At the r2SCAN level, Co11Tm3B4 in No. 191 shows a net moment without 4f moments of 10.47 μB per formula unit and a magnetisation without 4f moments of 0.59 T.
At the r2SCAN level, DyFe2B2 in I4/mmm shows a net moment without 4f moments of 2.98 μB per formula unit, a magnetisation without 4f moments of 0.59 T and a spin polarisation at Fermi level percent without 4f moments of 0.00.
According to r2SCAN, perovskite-type Rh3TmB has a net moment without 4f moments of 0.46 μB per formula unit, a magnetisation without 4f moments of 0.075 T and a spin polarisation at Fermi level percent without 4f moments of 6.
According to r2SCAN+U, CuPr2O4 in No. 64 has a net moment without 4f moments of 0.00 μB per formula unit.
According to r2SCAN, Pr3Cu2CmO8 in No. 99 has a net moment without 4f moments of 0.00 μB per formula unit.
According to r2SCAN, Fe17Ho2C3 in No. 166 has a net moment without 4f moments of 41.83 μB per formula unit, a magnetisation without 4f moments of 1.79 T and a spin polarisation at Fermi level percent without 4f moments of 38.
At the r2SCAN level, Co2SmGe2 in No. 139 shows a net moment without 4f moments of 0.00 μB per formula unit.
According to r2SCAN+rVV10, PuHo2Tl3S6 in No. 12 has a net moment without 4f moments of 0.00 μB per formula unit.